Crystal  Space group  Method  Result
SrCa2Pt  Cmcm  r²SCAN  volumetric mass density 4.57 g/cm3; energy relative to the most stable decomposition products 32 meV per atom; cohesive energy 3.52 eV per atom; DOS at the Fermi level 0.43 per eV per atom
Na2CaCrO4  Pmn21  r²SCAN+U  volumetric mass density 2.94 g/cm3; energy relative to the most stable decomposition products 90 meV per atom
Rb2Pb2Ge2O9  Cmcm  r²SCAN  volumetric mass density 5.97 g/cm3; cohesive energy 4.20 eV per atom
Tm2GeI2  R-3m  vdW-DF-cx  volumetric mass density 7.22 g/cm3; energy relative to the most stable decomposition products -45 meV per atom